Calculated properties

Within r2SCAN meta-GGA, monoclinic MgGa2TeO6 (C2/c) (600 K) is found to have a κ_L along a of 3.6 W m-1 K-1, a κ_L,b of 3.0 W m-1 K-1 and a lattice thermal conductivity along the c axis of 4.5 W m-1 K-1.

Within r²SCAN+U, monoclinic chromium(III) metaphosphate (P21/c) (300 K) is found to have a κ_L along a of 1.8 W m-1 K-1, a κ_L,b of 2.0 W m-1 K-1 and a lattice thermal conductivity along the c axis of 2.2 W m-1 K-1.

tetragonal aluminium phosphide (P42/mnm) (300 K) was studied in r2SCAN meta-GGA, where its κ_L along a equals 46 W m-1 K-1, its κ_L,b equals 46 W m-1 K-1 and its lattice thermal conductivity along the c axis equals 69 W m-1 K-1. Experimentally, AlP (F-43m) has a thermal conductivity of 0.9 W/(cm K) (300 K). Experimentally, AlP (zincblende, F-43m) has a thermal conductivity of 90 W/(m K) (298 K).

Within r²SCAN+rVV10, trigonal Mg2Al2Te2Se3 (P-3m1) (600 K) is found to have a κ_ph of 1.6 W m-1 K-1, a κ_lat without phonon-isotope scattering of 1.7 W m-1 K-1, a lattice thermal conductivity at a grain size of 100 nm of 1.4 W m-1 K-1, a lattice component of thermal diffusivity of 1.1 mm²/s, an isochoric heat capacity per unit volume of 1.56 MJ/(m³ K) and a C_v-weighted anharmonic phonon linewidth as % of frequency of 7.7.